Computed values

r2SCAN+rVV10 with HSE06 band edges run on Mg₂CdSeS₂ (Cmc2₁), selenium antisite on the sulfur site, at the chemical potential limit most favorable to the defect finished: E_form (EF at midgap) = -0.10 eV
DFT-PBEsol run on (010) Gd₂B₃C₂ surface (Cmmm), t_film = 20.5 Å finished: magnetic moment = 2.0 μ_B/atom
r2SCAN+U shifted to the HSE06 gap run on Li₄Co₃MnO₈ (P-1) finished: zero-frequency electronic refractive index = 2.17, electronic contribution to the dielectric constant = 4.72, refractive index at a wavelength of 589 nm = 2.25, birefringence Δn at long wavelengths = 0.209, birefringence at a wavelength of 589 nm = 0.237, V-number = 19
DFT-r2SCAN run on Rb3LuSi2O7 (P63/mmc) finished: nearest-neighbour Si–O distance = 1.63 angstrom, nearest-neighbour Lu–O distance = 2.24 angstrom, nearest-neighbour Rb–O distance = 2.84 angstrom
DFT-r2SCAN run on ZnSc₂O₄ spinel finished: centroid of the Zn-projected phonon DOS = 167 cm^-1, centroid of the Sc-projected phonon DOS = 295 cm^-1, centroid of the O-projected phonon DOS = 433 cm^-1
DFT-r2SCAN run on In₃NAs₂ (Imm2) finished: mass per unit volume = 5.999 g/cm^3, mean nearest-neighbour (NN) spacing = 2.338 angstrom, lattice parameter along the a axis = 4.045 angstrom, cell length b = 12.26 angstrom, c lattice constant = 5.673 angstrom, mean distance d_avg of the 4 nearest atoms from the N site = 2.235 angstrom
LDA+U run on NaUO₃ (sodium uranate(V)) (Pm-3m) (remark: doubtful) finished: hole effective mass mh* harmonically averaged over directions = 0.933 m0
DFT-r2SCAN run on Sr₂CuAg₃Sn₄ (P-4m2) finished: ħω_p = 5.26 eV, RMS Fermi velocity = 8.18 ×10⁵ m/s, ρ0λ product = 14.9 ×10⁻¹⁶ Ω m², smallest principal plasma frequency = 4.44 eV, plasma frequency along the direction where it is highest = 5.62 eV, ρ0λ along the best axis = 13.0 ×10⁻¹⁶ Ω m²
DFT-r2SCAN run on Ba₃ScZr₂O₉ (P-3m1) finished: ħω_p = 1.45 eV, RMS Fermi velocity = 1.86 ×10⁵ m/s, ρ0λ product = 46.4 ×10⁻¹⁶ Ω m², smallest principal plasma frequency = 1.33 eV, plasma frequency along the direction where it is highest = 1.50 eV, ρ0λ along the best axis = 43.4 ×10⁻¹⁶ Ω m²
r2SCAN+rVV10 run on C₁₇H₁₄AuClN₂ (P-1) finished: mean net atomic charge of N from Bader analysis = -1.35 e, mean net atomic charge of H from Bader analysis = 0.07 e, mean net atomic charge of Au from Bader analysis = 0.23 e, mean net atomic charge of C from Bader analysis = 0.12 e, mean net atomic charge of Cl from Bader analysis = -0.59 e
r2SCAN+rVV10 run on Pm-3m TbMg(100) on Pnma GeSe(100), fit 3 finished: closest atomic contact across the interface = 2.76 angstrom, dipole potential step across the interface = -0.916 eV
DFT-r2SCAN run on NaBaMgGaSe₂S₂ (P-4) finished: computed bandgap = 3.2 eV
DFT-r2SCAN run on CaIn₂Si₂O₈ (P2₁/c) finished: me* = 0.47 m0
DFT-r2SCAN run on CeEuCu4Si4 (P4/mmm) finished: Eu 4f PDOS per atom integrated over occupied states = 6.7, band center ε_4f − EF of occupied Eu states = -0.35 eV, Cu 3d PDOS per atom integrated over occupied states = 9.7, band center ε_3d − EF of occupied Cu states = -3.66 eV, Si 3p PDOS per atom integrated over occupied states = 3.1, band center ε_3p − EF of occupied Si states = -3.27 eV
MACE-MPA-0+D3(BJ) (machine-learned potential) run on Lu₃CuGeS₇ (P6₃) finished: cell volume per atom = 19 Å3/atom
r2SCAN with HSE06 band edges run on Lu₅GaS₉ (P-1), lutetium monovacancy, Wyckoff position 2i (0.25, 0.49, 0.01) (remark: further charges may be stable) finished: unpaired electron number in the q = +1 state = 0.00, unpaired electron number in the q = -2 state = 1, unpaired electron number in the q = -3 state = 0.00
RPA@PBEsol run on Fe3Ni (P4/mmm) (remark: doubtful: it includes the strain energy of another functional's geometry) finished: ΔE (vs. R-3m phase) = 20.47 meV/atom
DFT-r2SCAN run on ordered Sr₀.₅Ca₀.₅F (R-3m), temperature: 300 K (remark: metallic, and in good metals electrons carry most of the heat; the lattice part leaves out scattering by electrons, so may be too high) finished: lattice component of thermal conductivity (κl) = 4.5 W/(m K), lattice thermal conductivity without isotope scattering = 4.5 W/(m K), lattice thermal conductivity at a grain size of 100 nm = 3.0 W/(m K), lattice component of thermal diffusivity = 2.7 mm²/s, CV = 1.67 MJ/(m³ K), anharmonic phonon line width in % of frequency (heat-capacity-weighted average) = 2.1
r2SCAN+rVV10 run on HoAuSn(100) (F-43m)/barium stannate (100) (Pm-3m) interface finished: ideal work of separation (W_sep) = 2.30 J/m², closest atomic contact across the interface = 2.20 angstrom, dipole potential step across the interface = 0.534 eV
DFT-r2SCAN run on ZrTiBi (Cmcm) finished: Zr 4d PDOS per atom integrated over occupied states = 3.3, band center ε_4d − EF of occupied Zr states = -1.82 eV, Ti 3d PDOS per atom integrated over occupied states = 2.9, band center ε_3d − EF of occupied Ti states = -1.27 eV, Bi 6s PDOS per atom integrated over occupied states = 1.6, band center ε_6s − EF of occupied Bi states = -11.85 eV
DFT-r2SCAN run on Ag₂TiI₆O₁₈ (R-3) finished: valence-band hole effective mass within the ab plane = 11 m0, effective hole mass along the crystallographic c axis = 21 m0
DFT-r2SCAN run on (010) Gd₄GeO₈ surface (Pnma), terminated by half a layer of O over half a layer of Gd, half a layer of Gd, half a layer of O and O finished: site-projected magnetic moment of the outermost Gd atoms = 6.77 μ_B
PET-OMat-S (machine-learned potential) run on HfNbC₂ (R-3m), (11-20) in-plane biaxial strain of +1% finished: energy relative to the unstrained structure = 3.835 meV/atom, average in-plane normal stress (+ tensile, − compressive) = 5.127 GPa
DFT-r2SCAN run on LaFeHf2N4 (Cmcm) finished: Vzz at the La nucleus = -10.6 ×10²¹ V/m², La quadrupolar asymmetry parameter ηQ = 0.74, magnitude of CQ(La) = 52.9 MHz, highest La NQR frequency = 10.7 MHz, Vzz at the Fe nucleus = 1.51 ×10²¹ V/m², Fe quadrupolar asymmetry parameter ηQ = 0.27